Calculated properties

Calculations on Hf2Ru3Si [#194] with DFT (PBE) yield a unit cell volume of 191.8 Å³, a number of formula units Z of 2 and a volume per atom of 15.98 Å³.
With DFT (PBEsol), we obtain for ScPd2Al4 [#166] a unit cell volume (hexagonal axes, 21 atoms) of 341.9 Å³.
Calculations on VRh [#221] with DFT (PBEsol) yield a unit cell volume (Z = 1) of 27.11 Å³ and a volume per atom of 13.55 Å³.
With MACE-MPA-0 (machine-learned potential), we obtain for PdPt3SiGe3 [#6] a unit cell volume (8 atoms) of 130.4 Å³.
With DFT (PBEsol), we obtain for BaAu2HfSe3S [P1] a unit cell volume (Z = 1) of 214.0 Å³ and a volume per atom of 26.75 Å³.
With r2SCAN meta-GGA, we obtain for Ag4SnSb [#123] a unit cell volume (6 atoms) of 122.3 Å³.
Calculations on bcc Nb with r2SCAN meta-GGA yield a unit cell volume of 35.99 Å³, a number of atoms in the cell of 2 and a volume per atom of 17.99 Å³.
Calculations on TlAu3Ga2O6 [#193] with r2SCAN meta-GGA yield a unit cell volume of 319.0 Å³ and a number of formula units Z of 2.
With r²SCAN+D3(BJ), we obtain for Sr2Zn3O5 [#71] a unit cell volume of 255.0 Å³ and a number of formula units Z of 2.
Calculations on Ir5Pt [#123] with SevenNet-0 (machine-learned potential) yield a unit cell volume (6 atoms) of 89.07 Å³.
With r2SCAN meta-GGA, we obtain for Ag2TiSTe2 [#36] (remark: doubtful: a reported test of magnetic order or of stability may not show what is said of it) a unit cell volume of 578.7 Å³, a number of formula units Z of 4 and a volume per atom of 24.11 Å³.
With r2SCAN meta-GGA, we obtain for CoNi2Si6 [#164] a unit cell volume (9 atoms) of 114.4 Å³.